{"compound": "intermetallic Pt₇Ga₂Sn", "space_group": "I4/mmm, No. 139", "method": "DFT-r2SCAN", "Sn 5s PDOS per atom integrated over occupied states": 1.4, "occupied Sn 5s band centre relative to EF [eV]": -8.35, "Sn 5p PDOS per atom integrated over occupied states": 2.5, "occupied Sn 5p band centre relative to EF [eV]": -5.14}
{"compound": "scandium platinum arsenide (ScPtAs)", "space_group": "P6̄2m, No. 189", "method": "DFT-r2SCAN", "Sc 3d PDOS per atom integrated over occupied states": 1.9, "occupied Sc 3d band centre relative to EF [eV]": -2.78, "Pt 5d PDOS per atom integrated over occupied states": 8.9, "occupied Pt 5d band centre relative to EF [eV]": -3.76, "As 4s PDOS per atom integrated over occupied states": 1.6, "occupied As 4s band centre relative to EF [eV]": -12.37}
{"compound": "CaReO4Cl", "space_group": "C2/m", "method": "DFT-r2SCAN", "Re 5d PDOS per atom integrated over occupied states": 3.8, "DOS-weighted average of E − E_VBM over occupied Re 5d states [eV]": -5.35, "O 2p PDOS per atom integrated over occupied states": 4.8, "DOS-weighted average of E − E_VBM over occupied O 2p states [eV]": -3.20, "Cl 3p PDOS per atom integrated over occupied states": 5.8, "DOS-weighted average of E − E_VBM over occupied Cl 3p states [eV]": -0.53}
{"compound": "intermetallic Sr₂Zn₅Ga", "space_group": "Cmcm, No. 63", "method": "DFT-r2SCAN", "Zn 3d PDOS per atom integrated over occupied states": 10, "occupied Zn 3d band centre relative to EF [eV]": -7.35, "Ga 4s PDOS per atom integrated over occupied states": 1.7, "occupied Ga 4s band centre relative to EF [eV]": -6.00, "Ga 4p PDOS per atom integrated over occupied states": 3.3, "occupied Ga 4p band centre relative to EF [eV]": -1.59}
{"compound": "tantalum ruthenium aluminum carbide (Ta₃RuAl₂C)", "space_group": "Fd3̄m, No. 227", "method": "DFT-r2SCAN", "C 2p PDOS per atom integrated over occupied states": 3.3, "occupied C 2p band centre relative to EF [eV]": -4.68}
{"compound": "SmCoSi", "space_group": "P4/nmm", "method": "DFT-r2SCAN", "Sm 5d PDOS per atom integrated over occupied states": 2.3, "occupied Sm 5d band centre relative to EF [eV]": -2.19, "Co 3d PDOS per atom integrated over occupied states": 7.9, "occupied Co 3d band centre relative to EF [eV]": -2.11, "Si 3p PDOS per atom integrated over occupied states": 3.0, "occupied Si 3p band centre relative to EF [eV]": -3.10}
{"compound": "BaAg₂AsTe₄", "space_group": "I222, No. 23", "method": "r2SCAN+rVV10", "As 4p PDOS per atom integrated over occupied states": 3.0, "occupied As 4p band centre relative to EF [eV]": -4.78, "Te 5s PDOS per atom integrated over occupied states": 1.9, "occupied Te 5s band centre relative to EF [eV]": -11.20, "Te 5p PDOS per atom integrated over occupied states": 4.6, "occupied Te 5p band centre relative to EF [eV]": -2.74}
{"compound": "La2HfZrP4", "space_group": "P2/m", "method": "DFT-r2SCAN", "La 5d PDOS per atom integrated over occupied states": 2.1, "La 4f PDOS per atom integrated over occupied states": 0.2, "occupied La 4f band centre relative to EF [eV]": -2.06, "Hf 5d PDOS per atom integrated over occupied states": 2.8, "Zr 4d PDOS per atom integrated over occupied states": 2.9, "P 3p PDOS per atom integrated over occupied states": 3.8}
{"compound": "lanthanum germanide (La₃Ge₂)", "space_group": "P4/mbm, No. 127", "method": "DFT-r2SCAN", "Ge 4p PDOS per atom integrated over occupied states": 2.9, "occupied Ge 4p band centre relative to EF [eV]": -1.87}
{"compound": "intermetallic FeCu₂Zn₈", "space_group": "C2/m, No. 12", "method": "DFT-r2SCAN", "Fe 3d PDOS per atom integrated over occupied states": 7.0, "occupied Fe 3d band centre relative to EF [eV]": -2.42, "Cu 3d PDOS per atom integrated over occupied states": 9.8, "occupied Cu 3d band centre relative to EF [eV]": -3.51, "Zn 3d PDOS per atom integrated over occupied states": 10, "occupied Zn 3d band centre relative to EF [eV]": -7.90}
{"compound": "tin arsenide (Sn₃As₄)", "space_group": "P4̄3m, No. 215", "method": "r2SCAN+rVV10", "Sn 5s PDOS per atom integrated over occupied states": 1.3, "DOS-weighted average of E − E_VBM over occupied Sn 5s states [eV]": -7.50, "Sn 5p PDOS per atom integrated over occupied states": 2.3, "As 4s PDOS per atom integrated over occupied states": 1.7, "DOS-weighted average of E − E_VBM over occupied As 4s states [eV]": -10.17, "As 4p PDOS per atom integrated over occupied states": 3.5}
{"compound": "barium strontium iron nitride (BaSr₂Fe₂N₄)", "space_group": "Immm, No. 71", "method": "DFT-r2SCAN", "Ba 5p PDOS per atom integrated over occupied states": 5.9, "DOS-weighted average of E − E_VBM over occupied Ba 5p states [eV]": -12.93, "Fe 3d PDOS per atom integrated over occupied states": 6.3, "DOS-weighted average of E − E_VBM over occupied Fe 3d states [eV]": -2.48, "N 2p PDOS per atom integrated over occupied states": 4.4, "DOS-weighted average of E − E_VBM over occupied N 2p states [eV]": -2.84}
{"compound": "potassium strontium neptunium oxide (K₂SrNp₂O₇)", "space_group": "I4/mmm, No. 139", "method": "r2SCAN+U", "O 2p PDOS per atom integrated over occupied states": 4.8, "DOS-weighted average of E − E_VBM over occupied O 2p states [eV]": -3.38}
{"compound": "double perovskite LiLa₂ReO₆", "method": "DFT-r2SCAN", "La 5d PDOS per atom integrated over occupied states": 1.1, "DOS-weighted average of E − E_VBM over occupied La 5d states [eV]": -4.81, "La 4f PDOS per atom integrated over occupied states": 0.2, "DOS-weighted average of E − E_VBM over occupied La 4f states [eV]": -3.74, "Re 5d PDOS per atom integrated over occupied states": 4.3, "DOS-weighted average of E − E_VBM over occupied Re 5d states [eV]": -4.87}
{"compound": "iron(III) niobate", "space_group": "Pna2₁, No. 33", "method": "r2SCAN+U", "Fe 3d PDOS per atom integrated over occupied states": 5.6, "DOS-weighted average of E − E_VBM over occupied Fe 3d states [eV]": -5.58, "Nb 4d PDOS per atom integrated over occupied states": 2.5, "DOS-weighted average of E − E_VBM over occupied Nb 4d states [eV]": -4.07, "O 2p PDOS per atom integrated over occupied states": 5.0, "DOS-weighted average of E − E_VBM over occupied O 2p states [eV]": -2.75}
{"compound": "Fe₄Co₂GeSi", "space_group": "P4̄m2, No. 115", "method": "DFT-r2SCAN", "Fe 3d PDOS per atom integrated over occupied states": 6.9, "occupied Fe 3d band centre relative to EF [eV]": -2.55, "Co 3d PDOS per atom integrated over occupied states": 8.0, "occupied Co 3d band centre relative to EF [eV]": -2.30, "Ge 4s PDOS per atom integrated over occupied states": 1.4, "occupied Ge 4s band centre relative to EF [eV]": -10.27}